Q: What does r2SCAN give for MgCr2O4 (space group Fd-3m) (temperature: 300)?
A: The Γ_4ph/Γ_total of heat-carrying phonons at room temperature (r2SCAN, BTE) is 4.6 % and the cutoff MFP giving half of the total lattice thermal conductivity at room temperature by the BTE with the r2SCAN meta-GGA is 225.2 nm.

Task: estimate the r2SCAN result for PbZrSe₃ (space group Pm-3m).
Answer: optical absorption threshold at 10 per micron 1.313 eV, reflectance at 589 nm 49.94 %, real part of the complex refractive index at 589 nm 3.510, extinction coefficient at 589 nm 2.776, real part of the complex refractive index at 193 nm 1.093 and extinction coefficient at 193 nm 1.462